At the optPBE-vdW level, tetragonal AgVGe in P4/nmm shows a density of states within about 0.2 eV of the Fermi level of 0.960 states/eV per atom.

According to r2SCAN+SOC, orthorhombic MoPt₂ in Immm (+2% (010) biaxial strain, out-of-plane dimension fixed) has a density of states within about 0.2 eV of the Fermi level of 0.627 states/eV per atom and a mean Fermi velocity of 4.890 10⁵ m/s.